InLiNiZr (F-43m, No. 216), neutral vacancy on the indium sublattice, 32-atom simulation cell, with respect to the elemental phases by MACE-MPA-0 (machine-learned potential) -> E_form 3.46 eV
Zr6Sn2O (P4/mnc), neutral Sn-on-Zr antisite (14-fold site), 36-atom cell, from the pure elements by PET-OMAD-S (machine-learned potential) (remark: doubtful: it relaxed to a cell whose proportions differ from the given one's by over 8%) -> E_form 0.95 eV
CuMgPtSc (F-43m, No. 216), neutral vacancy on the platinum sublattice, 32-atom simulation cell, with respect to the elemental phases by HSE (remark: doubtful: it includes the strain energy of another functional's geometry) -> E_form 3.04 eV
Cu2Ga2HfNi2Ti (P-4m2, No. 115), neutral vacancy on the titanium sublattice, 32-atom simulation cell, with respect to the elemental phases by r²SCAN -> E_form 0.33 eV
MoS4Ta (R3m, No. 160), neutral hydrogen interstitial defect, 24-atom simulation cell, with respect to the elemental phases by rVV10 -> E_form -0.38 eV
CdS3Sn2 (Imm2, No. 44), neutral native cadmium interstitial, 30-atom simulation cell, with respect to the elemental phases by r²SCAN (remark: doubtful: it includes the strain energy of another functional's geometry) -> E_form 1.17 eV
Al6CoCu2Ir (P3m1, No. 156), neutral cobalt-on-aluminum antisite defect (next to 6 Al, 3 Co and 3 Cu), 40-atom simulation cell, with respect to the elemental phases by MACE-MPA-0 (machine-learned potential) -> E_form 1.58 eV
As2BiLa4Te (P2/m, No. 10), neutral bismuth-on-tellurium antisite defect, 32-atom simulation cell, with respect to the elemental phases by BEEF-vdW (remark: doubtful: it includes the strain energy of another functional's geometry) -> E_form 1.43 eV
AgSe3SrY (C2/m, No. 12), neutral selenium-on-silver antisite defect, 36-atom simulation cell, with respect to the elemental phases by DFT-LDA (remark: doubtful: it includes the strain energy of another functional's geometry) -> E_form 0.83 eV
AlFePd6 (P4/mmm, No. 123), neutral vacancy on the iron sublattice, 32-atom simulation cell, with respect to the elemental phases by GGA-PBEsol -> E_form 1.67 eV
GaInSe2 (P3m1, No. 156), neutral vacancy on the gallium sublattice (site 2 of 2), 32-atom simulation cell, with respect to the elemental phases by r2SCAN+rVV10 (remark: doubtful: it includes the strain energy of another functional's geometry) -> E_form 2.49 eV
AlCa2Sr (P4/mmm, No. 123), neutral vacancy on the aluminum sublattice, 32-atom simulation cell, with respect to the elemental phases by PET-OMAD-S (machine-learned potential) -> E_form 0.57 eV
Mg6O8Si (Fm-3m, No. 225), neutral vacancy on the oxygen sublattice (6-fold site), 60-atom simulation cell, with respect to the elemental phases by r2SCAN+rVV10 (remark: doubtful: it includes the strain energy of another functional's geometry) -> E_form 7.61 eV
Zr6TiC7 (R-3m), neutral C vacancy (site 3 of 4), 42-atom cell, from the pure elements by HSE (remark: doubtful: it includes the strain energy of another functional's geometry) -> E_form 0.67 eV
LaZrNi2Ge2 (P-3m1), neutral Ni vacancy, 24-atom cell, from the pure elements by r²SCAN -> E_form 1.05 eV
S4SiSr2 (Ama2, No. 40), neutral lithium interstitial defect, 28-atom simulation cell, with respect to the elemental phases by MS-PBEl (remark: doubtful: it includes the strain energy of another functional's geometry) -> E_form 0.60 eV
MgO4Ru (Pnc2, No. 30), neutral ruthenium-on-magnesium antisite defect, 24-atom simulation cell, with respect to the elemental phases by GGA-PBEsol -> E_form 2.03 eV
Ag4Al7Ca3 (P-1, No. 2), neutral silver-on-aluminum antisite defect (6-fold site), 28-atom simulation cell, with respect to the elemental phases by r2SCAN+D3(BJ) -> E_form 0.06 eV
BeCl3Rb (Cmc2_1, No. 36), neutral vacancy on the beryllium sublattice, 30-atom simulation cell, with respect to the elemental phases by HSE (remark: doubtful: it includes the strain energy of another functional's geometry) -> E_form 5.69 eV
Ge4Se3S (Pmn21), neutral S vacancy, S-rich by r²SCAN (remark: Another defect let the crystal relax to a form that is 28 meV per atom lower, so the crystal is unstable at 0 K, and these numbers are for the undistorted form) -> E_form 2.35 eV
RbCrSe2 (R3m), neutral Se vacancy (site 2 of 2), 28-atom cell, from the pure elements by r²SCAN -> E_form 3.04 eV
Ga2MnTa (P4/mmm, No. 123), neutral gallium-on-manganese antisite defect, 32-atom simulation cell, with respect to the elemental phases by GGA-PBEsol -> E_form -0.08 eV
VCoSi (Pnma), neutral Si vacancy, Si-rich by r²SCAN -> E_form 4.10 eV
Al5AsGa3N7 (Cm, No. 8), neutral lithium interstitial defect, 32-atom simulation cell, with respect to the elemental phases by GGA-PBEsol -> E_form 1.52 eV